First-principles data

Ga₃PdY₃Si₂ [P-62m, No. 189] | DFT-r2SCAN | real permittivity ε′ at 633 nm: 5.4 | Im(ε) at 633 nm: 23